DFT results

HSE06+BSE run on KNa2BiBr6 (space group R3) finished: binding energy of the lowest direct exciton = 1.375 eV, energy of the lowest bright exciton = 3.217 eV, refractive index at 589 nm with excitons = 2.114
r²SCAN+rVV10 run on MgIn2Po4 (space group I-42m) finished: quadrupole coupling size (In) = 25.8 MHz, highest NQR line (In) = 4.30 MHz, field gradient Vzz (Po) = -67.3 ×10²¹ V/m², field gradient's asymmetry (Po) = 0.44
r2SCAN meta-GGA run on TaW (space group Pm-3m) finished: reflectance (450 nm) = 48 %, reflectance (550 nm) = 47 %, reflectance (633 nm) = 53 %, reflectance (650 nm) = 56 %
HSE06+SOC run on InAs1−xPx (x = 0.375)/InP1−xSbx (x = 0.125) heterostructure on a (001) InP substrate finished: electron barrier from the first layer into the second = 0.188 eV, hole barrier from the first layer into the second = 0.040 eV, calculated first layer's gap = 0.697 eV, calculated second layer's gap = 0.925 eV
r2SCAN meta-GGA run on PbZrF6 (space group Fm-3m) finished: energy of formation = -3.5 eV/atom
HSE06 hybrid DFT run on RbPbCl3 (space group R-3), biaxially strained by +0.8% in the (11-20) plane finished: volume = 37 Å³/atom
r2SCAN meta-GGA run on La2YScO6 (space group P2_1/c) finished: energy of formation = -3.8 eV/atom
r²SCAN+U run on MnP2O7 (space group P6_3/m) finished: electrons per atom (filled shells, Mn 3d) = 4.7, band centre from the valence band top (filled shells, Mn 3d) = -4.04 eV, electrons per atom (filled shells, P 3p) = 1.1, band centre from the valence band top (filled shells, P 3p) = -5.35 eV, electrons per atom (filled shells, O 2p) = 5.0, band centre from the valence band top (filled shells, O 2p) = -2.87 eV